First-principles data

With r²SCAN+D3(BJ), we obtain for laurite (ruthenium disulphide) a cell volume of 176.2 Å³ and a number of atoms in the cell of 12.
Calculations on RuVO4 (I41md) with r²SCAN+U yield a cell volume of 244.1 Å³ and a number of formula units Z of 4.